With r²SCAN+rVV10, we obtain for Na2CdPb in F-43m a cell volume V of 394.9 Å³, a number of formula units Z of 4 and a volume per atom of 24.68 Å³.
Calculations on AlN in R3m with DFT-LDA yield a unit-cell volume (hexagonal axes) of 306.8 Å³ and a number of atoms in the cell of 30.
With PET-OMat-S (machine-learned potential), we obtain for Pb6Sn2Se3Te5 in Amm2 a volume of the unit cell of 1051 Å³ and a number of atoms in the cell of 32.
Calculations on K3ErTm2Se6 in C2/m with r²SCAN+rVV10 yield a unit cell volume (Z = 2) of 664.8 Å³.
Calculations on Sc2InP in C2/m with PET-OMat-S (machine-learned potential) yield a volume of the unit cell (8 atoms) of 176.7 Å³.
With r²SCAN+U, we obtain for In5Np2Cl12 in C2/m a volume of the conventional unit cell of 1108 Å³ and a number of formula units Z of 2.
With MACE-MPA-0 (machine-learned potential), we obtain for C11b WSi2 a cell volume V (6 atoms) of 81.06 Å³.
Calculations on HgZn5Te6 in Cm with Stillinger-Weber (force field) yield a unit cell volume of 700.8 Å³ and a number of formula units Z of 2.
Calculations on Y2Zn2Sn in P4/mbm with r2SCAN meta-GGA yield a cell volume V (10 atoms) of 225.4 Å³.
With r²SCAN-L, we obtain for LaRh2PtB in P4/mmm a unit cell volume (5 atoms) of 80.70 Å³.
With r2SCAN meta-GGA, we obtain for Y5Pt3 in P6_3/mcm a unit cell volume of 382.6 Å³ and a number of atoms in the cell of 16.
With r2SCAN meta-GGA, we obtain for MnZnAl2 in P4/mmm a volume of the unit cell (4 atoms) of 57.88 Å³.
With rVV10, we obtain for Zr2S2SeTe in P3m1 a unit cell volume of 155.2 Å³ and a number of formula units Z of 1.
Calculations on brannerite-type MgV2O6 with r²SCAN+U yield a unit cell volume of 202.0 Å³ and a number of atoms in the cell of 18.
Calculations on CoPTe in P2_13 with PET-OMat-S (machine-learned potential) yield a cell volume (Z = 4) of 199.8 Å³.
Calculations on GdPtAu in Pnma with r2SCAN meta-GGA yield a cell volume V (12 atoms) of 252.5 Å³.